[r²SCAN] AuAsOSe (P21): Au 5d orbital occupancy per atom = 9.6, DOS-weighted average of E − E_VBM over occupied Au 5d states = -2.67 eV, As 4s orbital occupancy per atom = 1.5, DOS-weighted average of E − E_VBM over occupied As 4s states = -8.86 eV, As 4p orbital occupancy per atom = 2.0, DOS-weighted average of E − E_VBM over occupied As 4p states = -4.21 eV
[r2SCAN shifted to the HSE06 gap] AmHf(BO3)2 (R-3c): long-wavelength refractive index = 1.93, ε_inf = 3.74, RI at 589 nm = 2.04, long-wavelength birefringence = 0.021, optical birefringence at 589 nm = 0.017, direct absorption onset at α = 1 μm⁻¹ = 2.72 eV
[optB88-vdW] VRe (Pm-3m): ΔE_f = -0.38 eV per atom
[r2SCAN+rVV10] Li2TlBiCl6 (R-3): Tl 6s orbital occupancy per atom = 2.0, DOS-weighted average of E − E_VBM over occupied Tl 6s states = -3.21 eV, Tl 6p orbital occupancy per atom = 0.6, Bi 6s orbital occupancy per atom = 2.0, DOS-weighted average of E − E_VBM over occupied Bi 6s states = -9.15 eV, Bi 6p orbital occupancy per atom = 1.8
[SCAN] L12 TaCo3, +0.75% biaxial strain in the (001) plane: DOS within ~0.2 eV of E_F = 0.642 states/eV per atom, average electron speed at the Fermi level = 3.093 10⁵ m/s, strain energy E_s = 1.861 meV atom⁻¹, half-trace of the in-plane stress tensor (compression negative) = 3.252 GPa
[r2SCAN+U] BaFe2O4 (Cmc21): F_vib(50 K) = 59 meV atom⁻¹, F_vib(100 K) = 57 meV atom⁻¹, F_vib(200 K) = 44 meV atom⁻¹, F_vib(298 K) = 24 meV atom⁻¹, F_vib(600 K) = -77 meV atom⁻¹, F_vib(1000 K) = -266 meV atom⁻¹
[r²SCAN] CaLaPd2Pt6B2 (P6/mmm): Pt 5d orbital occupancy per atom = 8.9, centre of gravity of the occupied Pt 5d states with respect to the Fermi energy = -3.79 eV, B 2p orbital occupancy per atom = 2.4, centre of gravity of the occupied B 2p states with respect to the Fermi energy = -5.34 eV
[r²SCAN] W2Rh3Zn (P4/mmm), (100) surface plane, terminated by 3 Rh over W2Zn: work function Φ = 4.08 eV